PET-OMAD-S (machine-learned potential) predicts that the (0 1 0) surface of monoclinic AsBi3Te3 [P21/m, No. 11] (8.6-Å-thick slab) has a surface energy per unit area of 0.3 J/m^2.
DFT (r2SCAN) predicts that trigonal CdO6Sb2 [P-31m, No. 162] has a Frohlich constant for electrons of 1.37, a polaron binding energy E_pol (electron) of 79 meV, a m*_pol (electron) of 0.34 m_e, a Fröhlich polaron coupling constant for holes of 6.18 and a mean longitudinal optical phonon energy of 57 meV.
DFT (r2SCAN) gives cubic CoMnRuZn [F-43m, No. 216] an average QTAIM atomic volume of Mn of 10.5 Å^3, an average QTAIM atomic volume of Co of 12.1 Å^3, an average QTAIM atomic volume of Ru of 16.8 Å^3 and an average QTAIM atomic volume of Zn of 11.0 Å^3.
r2SCAN+rVV10 gives Tl3GeTe3 [P-1] a calculated VBM–CBM gap of 0.8 eV.
r2SCAN+DMFT at 600 K with J = 0.3 eV and a fixed double counting gives Mn3Co4Ge [I4/mmm] (j: 0.3, double counting: fixed, bands: r2scan, kelvin: 600) a percentage of magnetic-ion-derived states at the poorer edge of the DMFT gap Eg, reported as 0 if Eg is zero or set by a wide band of 0.00 %.
r2SCAN+rVV10 with HSE06 band edges predicts that the WN(0001) (P-6m2)/InGaO3(0001) (P63/mmc) interface (remark: this method failed a lab check: a barrier's change between two metals on one substrate) has an n-SBH of 0.17 eV and a p-SBH of 3.13 eV.
hybrid DFT (HSE06) gives orthorhombic HfO6Sn2 [Pmma, No. 51] a net magnetization of 0.0 μ_B/atom.
DFT (r2SCAN) gives orthorhombic Au3PdSc4 [Pmmm, No. 47] a plasma energy ħω_p of 5.42 eV, an RMS Fermi velocity of 5.97 ×10⁵ m/s, a ρλ of 10.6 ×10⁻¹⁶ Ω m², an ωp,min of 5.18 eV, an ωp,max of 5.66 eV and a best-axis ρλ of 9.40 ×10⁻¹⁶ Ω m².